DFT results

Within r2SCAN, Zr2TiGa2 (Immm) is found to have a Fermi-level density of states of 0.62 per eV per atom.